Computed values

Kr (space group Fm3̄m) by r²SCAN+rVV10 -> unit cell volume 172.5 Å³, number of atoms in the cell 4, volume per atom 43.11 Å³
ruthenium rhodium germanide (Ru₃Rh₃Ge₈) (space group I4̄) by r²SCAN -> unit cell volume 442.4 Å³, number of formula units Z 2, volume per atom 15.80 Å³
In2Ga2SSe3 (space group P3m1) by PBE+D3(BJ) -> unit cell volume 207.9 Å³, number of formula units Z 1
SnBiSbTe₄ (space group P2₁/m) by r²SCAN+rVV10 -> unit cell volume 469.3 Å³, number of atoms in the cell 14
cesium cadmium arsenide (Cs₄CdAs₂) (space group R3̄m) by r²SCAN -> unit cell volume (hexagonal axes, 21 atoms) 1019 Å³, volume per atom 48.52 Å³
face-centered cubic Zn by LDA -> unit cell volume (4 atoms) 53.87 Å³
copper selenide (CuSe) (space group P6̄m2) by r²SCAN -> unit cell volume 119.3 Å³, number of atoms in the cell 6
intermetallic LaAuNiZn (space group R3m) by HSE06 -> unit cell volume (hexagonal axes) 244.9 Å³, number of formula units Z 3
cubic Li₂S by SCAN -> unit cell volume (12 atoms) 185.0 Å³, volume per atom 15.42 Å³
RbMgH2F (space group P4/mmm) by HSE06 -> unit cell volume (Z = 1) 68.85 Å³
intermetallic AgCuSn₂ (space group P4/mmm) by r²SCAN -> unit cell volume (4 atoms) 80.38 Å³, volume per atom 20.09 Å³
Ba₅Bi₂OTe (space group P4/mmm) by PBEsol -> unit cell volume 340.9 Å³, number of formula units Z 1
BaAuAl6 (space group P4/mmm) by SOGGA -> unit cell volume (8 atoms) 164.7 Å³, volume per atom 20.58 Å³
SrS2O6 (space group R-3) by r²SCAN -> unit cell volume (hexagonal axes, Z = 3) 363.4 Å³, volume per atom 13.46 Å³
C₂H₃AuClN (space group P2₁/m) by SevenNet-l3i5+D3(BJ) (machine-learned potential) -> unit cell volume (Z = 2) 216.1 Å³
Sr₂Cu₂ZnO₂S₂ (space group I4/mmm) by PBEsol -> unit cell volume (18 atoms) 274.4 Å³